First-principles data

double perovskite Ba2MgWO6 (space group Fm-3m) was studied in DFT-PBEsol, where its cell volume (40 atoms) equals 529.1 Å³.
orthorhombic Ca3PbSe4 (space group Pmmm) was studied in AM05, where its volume of the unit cell equals 212.0 Å³ and its number of formula units Z equals 1.
CuBSSe (space group I212121) was studied in HSE03+SOC, where its cell volume equals 248.6 Å³, its number of atoms in the cell equals 16 and its volume per atom equals 15.54 Å³.
Within MACE-MPA-0 (machine-learned potential), tetragonal VHfCN (space group I-4m2) is found to have a unit cell volume of 171.3 Å³ and a number of atoms in the cell of 16.
LaSn2 (space group P-3m1) was studied in DFT-PBEsol, where its unit cell volume equals 87.09 Å³ and its number of formula units Z equals 1.
Within PET-OMAD-S (machine-learned potential), antifluorite magnesium stannide (space group Fm-3m) is found to have a conventional cell volume (Z = 4) of 305.9 Å³.
triclinic FrKH4 (space group P1) was studied in DFT-r2SCAN, where its cell volume equals 272.0 Å³ and its number of atoms in the cell equals 12.
Within DFT-r2SCAN, SrLuO2F (space group P-3m1) is found to have a unit cell volume (Z = 2) of 143.9 Å³ and a volume per atom of 14.39 Å³.
PbSi4O9 (space group P-6c2) was studied in DFT-r2SCAN, where its volume of the unit cell equals 335.8 Å³, its number of atoms in the cell equals 28 and its volume per atom equals 11.99 Å³.
Within MACE-MPA-0 (machine-learned potential), tetragonal PbSrZr2O6 (space group P4/mmm) is found to have a volume of the unit cell of 148.4 Å³ and a number of formula units Z of 1.
AlB2-type hafnium diboride was studied in DFT-PBEsol, where its unit-cell volume (3 atoms) equals 29.27 Å³.
Within DFT-r2SCAN, Ca2CuO2Cl2 (space group I4/mmm) is found to have a unit cell volume (Z = 2) of 225.7 Å³.
Within DFT-r2SCAN, tetragonal ErCoIn5 (space group P4/mmm) is found to have a conventional cell volume (Z = 1) of 151.9 Å³.
Within DFT-HSE06, orthorhombic CaCdSn2O6 (space group Imm2) is found to have a unit cell volume of 247.0 Å³ and a number of formula units Z of 2.
orthorhombic Cu2Ga3Sn (space group Cmmm) was studied in DFT-HSE06, where its unit cell volume equals 206.0 Å³ and its number of formula units Z equals 2.
Within DFT-r2SCAN, CaThB2N2 (space group Amm2) is found to have a unit cell volume of 155.3 Å³ and a number of atoms in the cell of 12.